Cu2GaAlS4 in I-4 / r²SCAN / unit cell volume: 295.3 Å³ / number of atoms in the cell: 16
ordered Y2Se1.5S0.5Te in C2, #5 / HSE / unit cell volume (20 atoms): 632.8 Å³ / volume per atom: 31.64 Å³
YBi2O3Cl3 in C2/m, #12 / r2SCAN+D4 / unit cell volume: 663.5 Å³ / number of atoms in the cell: 36
WMoO6 in Cmm2, #35 / PET-OMAD-S (machine-learned potential) / unit cell volume: 446.8 Å³ / number of formula units Z: 4
Pd7Au in Fm-3m / PET-MAD-S 1.6 (machine-learned potential) / unit cell volume (32 atoms): 489.4 Å³ / volume per atom: 15.29 Å³
Rh8Zn3Si5 in R3, #146 / r²SCAN / unit cell volume (hexagonal axes): 635.0 Å³ / number of formula units Z: 3
cadmium(II) oxide in P42/mnm, #136 / GGA-PBEsol / unit cell volume (Z = 4): 136.3 Å³
ScGa5(BO3)6 in P-1 / r²SCAN / unit cell volume: 264.3 Å³ / number of formula units Z: 1
Ta4Co5IrAl6 in Fmm2, #42 / GGA-PBEsol / unit cell volume (Z = 4): 877.7 Å³
2H-tungsten telluride in P63/mmc, #194 / r2SCAN+rVV10 / unit cell volume (6 atoms): 154.1 Å³ / volume per atom: 25.69 Å³
Fe3GaSi2 in P6/mmm / GGA-PBEsol / unit cell volume: 78.24 Å³ / number of formula units Z: 1
CeIn5(BO3)6 in P-3, #147 / r²SCAN / unit cell volume: 329.1 Å³ / number of formula units Z: 1
Au2ZnSiH8 in P3m1 / PBE+D3(BJ) / unit cell volume: 160.2 Å³ / number of atoms in the cell: 12
RbAgCdBr4 in P21/m, #11 / r2SCAN+rVV10 / unit cell volume: 442.0 Å³ / number of formula units Z: 2 / volume per atom: 31.57 Å³
PbB2ZrO6 in R-3, #148 / MACE-MPA-0 (machine-learned potential) / unit cell volume (hexagonal axes): 385.3 Å³ / number of atoms in the cell: 30 / volume per atom: 12.84 Å³
MgPb2S2Se in Immm, #71 / r²SCAN / unit cell volume (Z = 2): 294.3 Å³